DFT results

formula, symmetry, functional, result
SnZr3S8, "C2/m, No. 12", r2SCAN+D3(BJ), unit-cell volume (Z = 2) 549.2 Å³
Hf2Se, "Pnnm, No. 58", r2SCAN+rVV10, unit-cell volume (Z = 12) 694.4 Å³
NbIr3, P63/mmc, DFT (PBEsol), unit-cell volume 116.9 Å³; number of formula units Z 2; volume per atom 14.62 Å³
Cs2TeO4, "I-42m, No. 121", SevenNet-0+D3(BJ) (machine-learned potential), unit-cell volume 472.2 Å³; number of atoms in the cell 14; volume per atom 33.73 Å³